First-principles data

Calculations on Zr₆MnSi₂ in #189 with r2SCAN yield an energy above the convex hull of 102 meV atom⁻¹, a cohesive energy of the solid of 5.67 eV/atom, a total DOS at the Fermi energy of 0.89 per eV per atom, an unenhanced Sommerfeld coefficient γ of 18.81 mJ/(mol K²) and a ρ of 6.14 g/cm³.
Calculations on Ni₂RhCu in #8 with r2SCAN yield an energy above the convex hull of 44 meV atom⁻¹, a cohesive energy of the solid of 4.62 eV/atom, a total DOS at the Fermi energy of 0.75 per eV per atom, an unenhanced Sommerfeld coefficient γ of 7.04 mJ/(mol K²) and a ρ of 10.06 g/cm³.
With r2SCAN, we obtain for W₆Mo₃Cr in #11 an energy above the convex hull of 54 meV atom⁻¹, a cohesive energy of the solid of 6.77 eV/atom, a total DOS at the Fermi energy of 0.47 per eV per atom, an unenhanced Sommerfeld coefficient γ of 11.2 mJ/(mol K²), a ρ of 15.55 g/cm³ and a DFT+SOC formation energy of 0.056 eV/atom.
With r2SCAN, we obtain for Zr₂AlSi₂ in #71 an energy above the convex hull of 4 meV atom⁻¹, a cohesive energy of the solid of 5.65 eV/atom, a total DOS at the Fermi energy of 0.41 per eV per atom, an unenhanced Sommerfeld coefficient γ of 4.80 mJ/(mol K²) and a ρ of 5.14 g/cm³.
With r2SCAN, we obtain for Zr₂Co₂Pt in #127 an energy above the convex hull of 105 meV atom⁻¹, a cohesive energy of the solid of 5.83 eV/atom, a total DOS at the Fermi energy of 0.64 per eV per atom, an unenhanced Sommerfeld coefficient γ of 7.60 mJ/(mol K²), a ρ of 10.38 g/cm³ and a DFT+SOC formation energy of -0.523 eV/atom.
With r2SCAN, we obtain for La₃Au₄Ge₄ in #71 an energy above the convex hull of 0.0 meV atom⁻¹, a cohesive energy of the solid of 4.56 eV/atom, a total DOS at the Fermi energy of 0.34 per eV per atom, an unenhanced Sommerfeld coefficient γ of 8.7 mJ/(mol K²), a ρ of 9.96 g/cm³ and a DFT+SOC formation energy of -0.850 eV/atom.
With r2SCAN, we obtain for NbFe₂Pd₆ in #12 an energy above the convex hull of 35 meV atom⁻¹, a cohesive energy of the solid of 4.73 eV/atom, a total DOS at the Fermi energy of 0.64 per eV per atom, an unenhanced Sommerfeld coefficient γ of 13.50 mJ/(mol K²) and a ρ of 10.62 g/cm³.
With r2SCAN, we obtain for La₁₀Ge₄N₃ in #139 an energy above the convex hull of 43 meV atom⁻¹, a cohesive energy of the solid of 5.11 eV/atom, a total DOS at the Fermi energy of 0.60 per eV per atom, an unenhanced Sommerfeld coefficient γ of 24.0 mJ/(mol K²) and a ρ of 6.40 g/cm³.
Calculations on Hf₄Bi₃S in #59 with r2SCAN+rVV10 yield an energy above the convex hull of 83 meV atom⁻¹, a cohesive energy of the solid of 5.25 eV/atom, a total DOS at the Fermi energy of 0.39 per eV per atom, an unenhanced Sommerfeld coefficient γ of 7.28 mJ/(mol K²), a ρ of 11.24 g/cm³ and a DFT+SOC formation energy of -0.569 eV/atom.
With r2SCAN, we obtain for Pd₂CuAu in #225 an energy above the convex hull of 58 meV atom⁻¹, a cohesive energy of the solid of 3.94 eV/atom, a total DOS at the Fermi energy of 0.58 per eV per atom, an unenhanced Sommerfeld coefficient γ of 5.48 mJ/(mol K²), a ρ of 13.14 g/cm³ and a DFT+SOC formation energy of -0.068 eV/atom.
Calculations on ScCoNiAl in F-43m with r2SCAN yield an energy above the convex hull of 0.0 meV atom⁻¹, a cohesive energy of the solid of 4.80 eV/atom, a total DOS at the Fermi energy of 0.37 per eV per atom, an unenhanced Sommerfeld coefficient γ of 3.48 mJ/(mol K²) and a ρ of 5.79 g/cm³.
Calculations on Co₂RuTa₄Se₁₂ in #12 with r2SCAN+rVV10 yield an energy above the convex hull of 44 meV atom⁻¹, a cohesive energy of the solid of 5.05 eV/atom, a total DOS at the Fermi energy of 0.22 per eV per atom, an unenhanced Sommerfeld coefficient γ of 10.1 mJ/(mol K²), a ρ of 7.80 g/cm³ and a DFT+SOC formation energy of -0.708 eV/atom.
With r2SCAN, we obtain for Zn₂Ga in #227 an energy above the convex hull of 139 meV atom⁻¹, a cohesive energy of the solid of 1.79 eV/atom, a total DOS at the Fermi energy of 0.28 per eV per atom, an unenhanced Sommerfeld coefficient γ of 1.98 mJ/(mol K²) and a ρ of 6.93 g/cm³.
With r2SCAN, we obtain for Ca₂Ni₃Sn₅ in #36 an energy above the convex hull of 28 meV atom⁻¹, a cohesive energy of the solid of 3.85 eV/atom, a total DOS at the Fermi energy of 0.29 per eV per atom, an unenhanced Sommerfeld coefficient γ of 6.8 mJ/(mol K²), a ρ of 6.97 g/cm³ and a DFT+SOC formation energy of -0.402 eV/atom.
With r2SCAN, we obtain for Ag₂AuGa₂ in #15 an energy above the convex hull of 110 meV atom⁻¹, a cohesive energy of the solid of 2.99 eV/atom, a total DOS at the Fermi energy of 0.27 per eV per atom, an unenhanced Sommerfeld coefficient γ of 3.20 mJ/(mol K²), a ρ of 10.43 g/cm³ and a DFT+SOC formation energy of -0.030 eV/atom.
With r2SCAN, we obtain for MoCr₃N in #221 an energy above the convex hull of 319 meV atom⁻¹, a cohesive energy of the solid of 4.20 eV/atom, a total DOS at the Fermi energy of 0.48 per eV per atom, an unenhanced Sommerfeld coefficient γ of 5.70 mJ/(mol K²) and a ρ of 7.61 g/cm³.